DFT results

- cubic RhCuZnGa (F$\bar{4}$3m): r2SCAN meta-GGA minimum Cu–Zn interatomic distance 2.57 Å, minimum Rh–Ga interatomic distance 2.57 Å, minimum Rh–Zn interatomic distance 2.57 Å
- monoclinic ordered NaTlSe$_{2.5}$S$_{0.5}$ (Cm): DFT-LDA harmonic average of the effective mass of holes over crystal directions 0.532 mₑ
- tetragonal RaMg$_{2}$H$_{6}$ (P4/mmm): r2SCAN meta-GGA calculated E$_{g}$ (direct) 3.66 eV, calculated energy gap including spin-orbit interaction 2.92 eV
- orthorhombic ScZrCo$_{10}$ (Pmmm): r2SCAN meta-GGA scandium electric field gradient (V$_{zz}$) 4.55 ×10²¹ V/m², Sc quadrupolar asymmetry parameter η$_{Q}$ 0.13, absolute value of eQV_zz/h at the scandium nucleus 24.2 MHz, highest zero-field quadrupole resonance frequency of the Sc nuclei 5.18 MHz, zirconium electric field gradient (V$_{zz}$) 10.6 ×10²¹ V/m², Zr quadrupolar asymmetry parameter η$_{Q}$ 0.03
- tetragonal Mg$_{3}$Zn$_{12}$GeSe$_{16}$ (I$\bar{4}$m2): r2SCANh total magnetic moment per atom 0.00 Bohr magnetons per atom
- sodium sulfide (111) [Fm$\bar{3}$m]/tungsten diselenide (0001) [P6$_{3}$/mmc]: r2SCAN+rVV10 with HSE06 band edges valence band offset of Na$_{2}$S with respect to WSe$_{2}$ 0.399 eV, conduction band offset of Na$_{2}$S with respect to WSe$_{2}$ 2.57 eV
- monoclinic Pt$_{2}$SnGe$_{2}$ (C2/m): r2SCAN meta-GGA maximum ρλ over the transport axes 15.6 ×10⁻¹⁶ Ω m²
- CaGe2NbO7 (C2): r2SCAN meta-GGA m$_{e}$* at 20° from [101] 3.7 mₑ, effective electron mass in the b direction 6.0 mₑ, electron effective mass along [10$\bar{1}$] 14 mₑ